Crystal; Space group; Method; Result
Ca3EuO4; P4/mmm; r2SCAN+rVV10; "volume of the unit cell 114.3 Å³; number of atoms in the cell 8"
InGaPBi; Pmm2; LDA; volume of the conventional unit cell (Z = 1) 109.3 Å³
TaP; Fm-3m; PBEsol; unit cell volume (8 atoms) 126.2 Å³
SrLi2AsH; Cmcm; r2SCAN; "unit cell volume 344.4 Å³; number of atoms in the cell 20"
Pb7SSe3Te3; Cm; LDA; unit cell volume (28 atoms) 808.1 Å³
ZnPdPtSi2; C2; PBEsol; "unit cell volume 158.2 Å³; number of formula units Z 2"
Cr6GaBi; P-6m2; SevenNet-0 (machine-learned potential); unit cell volume (8 atoms) 109.8 Å³
TaHfSi; Pnma; SevenNet-l3i5 (machine-learned potential); "unit-cell volume 212.7 Å³; number of formula units Z 4; volume per atom 17.72 Å³"